Computed values

Calculations on LaTiTaO6 in P-31c (biaxial ε∥ = -0.5%, (0001) plane) with PET-OMAD-S (machine-learned potential) yield a ΔE vs. the undeformed cell of 0.520 meV per atom and a half-trace of the in-plane stress tensor (compression negative) of -1.276 GPa.

With GFN1-xTB (tight binding), we obtain for InGa3Al3As7 in R3m (biaxial ε∥ = -2.25%, (0001) plane) a ΔE vs. the undeformed cell of 8.911 meV per atom and a half-trace of the in-plane stress tensor (compression negative) of -2.859 GPa.

Calculations on Li7TaO6 in R3 (ε_[0001] = -1.2%, uniaxial) with r2SCAN yield a ΔE vs. the undeformed cell of 0.651 meV per atom and a uniaxial tensile stress (negative in compression) of -1.895 GPa.

Calculations on Al5PSb4 in R3m (biaxial ε∥ = +0.5%, (0001) plane) with PET-MAD-S 1.6+D3(BJ) (machine-learned potential) yield a ΔE vs. the undeformed cell of 0.549 meV per atom and a half-trace of the in-plane stress tensor (compression negative) of 0.619 GPa.

Calculations on CuAgBiF8 in Cm (ε_[100] = -1.5%, uniaxial) with SevenNet-l3i5 (machine-learned potential) yield a ΔE vs. the undeformed cell of 0.214 meV per atom and a uniaxial tensile stress (negative in compression) of -0.296 GPa.

Calculations on GeSe2 in Fdd2 (biaxial ε∥ = -2.4%, (100) plane) with PBEsol yield a ΔE vs. the undeformed cell of 4.899 meV per atom and a half-trace of the in-plane stress tensor (compression negative) of -1.071 GPa.

Calculations on TiO2 in Pna21 (uniaxially strained by +2% along [010], zero transverse strain) with Buckingham (force field) yield a ΔE vs. the undeformed cell of 2.738 meV per atom and a uniaxial tensile stress (negative in compression) of 1.711 GPa.

Calculations on Ti2NbCo4Ge4 in Immm ((010) in-plane biaxial strain of +1.5%, no out-of-plane cell relaxation) with PET-OMAD-S (machine-learned potential) yield a ΔE vs. the undeformed cell of 7.627 meV per atom and a half-trace of the in-plane stress tensor (compression negative) of 5.878 GPa.

Calculations on L12 PdCu3 in Pm-3m (ε_[001] = +2%, uniaxial) with EAM (force field) yield a ΔE vs. the undeformed cell of 0.597 meV per atom and a uniaxial tensile stress (negative in compression) of 0.800 GPa.

Calculations on Ca3Cu2Zn2P4 in P-3m1 (ε_[0001] = -4.5%, uniaxial) with PET-MAD-S 1.6 (machine-learned potential) yield a ΔE vs. the undeformed cell of 11.75 meV per atom and a uniaxial tensile stress (negative in compression) of -4.475 GPa.

With BLYP, we obtain for rhombohedral β-CuCNS (ε_[11-20] = +1%, uniaxial) a ΔE vs. the undeformed cell of 0.199 meV per atom and a uniaxial tensile stress (negative in compression) of 0.320 GPa.

With LDA, we obtain for InGaSb2 in P-4m2 (+3.6% shear strain between [110] and [001]) a ΔE vs. the undeformed cell of 3.884 meV per atom and a stress in shear of 1.148 GPa.

With r2SCAN, we obtain for orthorhombic CsPbBr3 (ε_[010] = -0.8%, uniaxial) a ΔE vs. the undeformed cell of 0.148 meV per atom and a uniaxial tensile stress (negative in compression) of -0.155 GPa.

With HSE12s, we obtain for Ti4AlN3 in P63/mmc (biaxial ε∥ = +3%, (10-10) plane) a ΔE vs. the undeformed cell of 27.14 meV per atom and a half-trace of the in-plane stress tensor (compression negative) of 12.80 GPa.

Calculations on Ga5PAs4 in I-4m2 (+1.6% biaxial strain in the (001) plane) with TM (remark: doubtful: the cell may not be fully relaxed) yield a ΔE vs. the undeformed cell of 4.228 meV per atom and a half-trace of the in-plane stress tensor (compression negative) of 1.903 GPa.

Calculations on BaPbI in R-3m (ε_[11-20] = +2%, uniaxial) with MACE-MPA-0+D3(BJ) (machine-learned potential) yield a ΔE vs. the undeformed cell of 1.013 meV per atom and a uniaxial tensile stress (negative in compression) of 0.383 GPa.